Calculated properties

At the r2SCAN with spin–orbit coupling level, Fe2MnV (space group #216) shows an orbital moments (spins along a, V) of -0.025 μB and an orbital moments (spins along a, Mn) of 0.009 μB.

At the r2SCAN+U level, CaMo3B4O12 (space group #5) shows a mean Bader charge (Ca) of 1.67 e, a mean Bader charge (Mo) of 2.19 e, a mean Bader charge (B) of 2.42 e and a mean Bader charge (O) of -1.50 e.

According to r2SCAN meta-GGA, PdRbF4 (space group #15) has a net moment of 0.00 μB/atom.

At the r2SCAN meta-GGA level, KCd(CO3)F (space group P-6c2) shows a mean phonon frequency (K) of 121 cm-1, a mean phonon frequency (Cd) of 127 cm-1, a mean phonon frequency (C) of 1004 cm-1, a mean phonon frequency (O) of 495 cm-1 and a mean phonon frequency (F) of 200 cm-1.

At the PBEsol+DMFT level, ε-Fe3Ge (uniaxial [0001] strain of +1.2%) shows a largest lasting moment of a d shell in the paramagnet of 1.390 μB, a largest instantaneous moment of a d shell of 2.147 μB and a mass enhancement of the quasiparticles of 3.478.

At the vdW-DF3-opt2 level, neutral Ti_Mo (site 3 of 3) in Mo3TiSe8 (space group #25) (48-atom simulation cell, with respect to the elemental phases) (remark: doubtful: it includes the strain energy of another functional's geometry) shows a defect formation energy of -0.50 eV.

At the r2SCAN+U level, FeTi3V2(PO4)6 (space group R3) shows an electron mass (in the ab plane) of 40 m_e and an electron mass (along c) of 10 m_e.

According to r2SCAN with HSE06 band edges, Li on Cd's site in Mg4CdS5 (space group I-4m2) has an emission width at 300 K (electron capture at charge 0) of 0.50 eV.

According to r2SCANh, Sn13BeMg13SiP28 (space group #5) has a calculated band gap of 2.38 eV.

According to r2SCAN meta-GGA, G-phase Ni16Hf6Ge7 has a rms displacement along one axis at 0 K (Hf) of 0.030 Å, a rms displacement along one axis at 0 K (Ni) of 0.040 Å and a rms displacement along one axis at 0 K (Ge) of 0.037 Å.

According to r2SCAN meta-GGA, Ba2Sn3 (space group Cmce) has an elastic constant (C44) of 20.7 GPa, an elastic constant (C55) of 16.9 GPa and an elastic constant (C66) of 22.7 GPa.

At the r2SCAN+rVV10 shifted to the HSE06 gap level, C5H5N2NaO4 (space group P-1) shows a refractive index at 589 nm (at 27° from a) of 1.47, a refractive index at 589 nm (at 38° from b) of 1.96 and a refractive index at 589 nm (at 41° from c) of 2.73.

At the v2-sregTM level, Cr2Ni5Pt (space group I4/mmm) (remark: doubtful) shows a spin polarisation near the Fermi level of 59.95 %.

At the r2SCAN meta-GGA level, ZnAuNi2 (space group #65) shows a calculated band gap of 0.00 eV.

At the r2SCAN meta-GGA level, IrPtSrO6 (space group #149) (at T = 300 K) shows a lattice thermal conductivity within one 100 nm grain (a) of 7.3 W/(m K), a lattice thermal conductivity within one 100 nm grain (b) of 7.3 W/(m K) and a lattice thermal conductivity within one 100 nm grain (c) of 2.4 W/(m K).

At the r2SCAN+rVV10 with HSE06 band edges level, monoclinic As2S3(010) with an orthorhombic IrSi(010) overlayer (remark: this method failed a lab check: a barrier's change between two metals on one substrate) shows an electron barrier of 1.65 eV and a hole barrier of 1.05 eV.

According to r2SCAN meta-GGA, Pt2Y3Si4 (space group #12) has a plasma frequency of 3.19 eV, a rms Fermi velocity of 4.45 ×10⁵ m/s, a resistivity times mean free path of 23.4 ×10⁻¹⁶ Ω m², a lowest plasma frequency of 2.49 eV, a highest plasma frequency of 3.53 eV and a resistivity times mean free path along best axis of 19.9 ×10⁻¹⁶ Ω m².

At the r2SCAN meta-GGA level, Sc2GaBi (space group Cmcm) shows an absorption of a small sphere in water (400 to 700 nm) of 15 μm²/μm³ and an absorption of a small sphere in water (700 to 1350 nm) of 5.1 μm²/μm³.

At the r2SCAN meta-GGA level, AuAgPt2 (space group #160) shows an elastic constant (C11) of 307 GPa, an elastic constant (C12) of 152 GPa, an elastic constant (C13) of 140 GPa, an elastic constant (C33) of 263 GPa, an elastic constant (C44) of 32.4 GPa and an elastic constant (C14) of 13.2 GPa.

According to r2SCAN meta-GGA, Ag3Mg2Ba (space group #63) has a unscreened plasma energy of free electrons of 3.79 eV, a least unscreened plasma energy over polarisations of 3.23 eV, a lowest plasmon of 8.24 eV, a plasmonic quality −ε1/ε2 at 633 nm of 1.1, a sunlight absorbed by an opaque piece of 27 % and a daylight through a 10 nm film of 37 %.

At the HSE06 hybrid DFT level, a randomly substituted solid solution of Cu2Cd0.2Zn0.8GeTe4 (space group #121) shows a calculated band gap with spin-orbit coupling of 0.28 eV, a calculated least direct gap of 0.57 eV and a calculated gap bowing of 0.04 eV.

At the r2SCAN with HSE06 band edges level, Zn vacancy in Y2ZnS4 (space group Pnma) (in the growth that favours it most) shows a formation energy with Fermi level at valence band top (charge -2) of 4.12 eV.

At the r2SCAN meta-GGA level, LaLiS2 (space group #14) shows a mean phonon frequency (Li) of 322 cm-1, a mean phonon frequency (La) of 109 cm-1 and a mean phonon frequency (S) of 210 cm-1.

According to TM, VHf3Se7Te (space group #156) has a density of states within about 0.4 eV of the Fermi level of 0.282 states/eV per atom, a spin polarisation near the Fermi level of 54.83 % and a largest spin moment on one atom of 1.357 μB.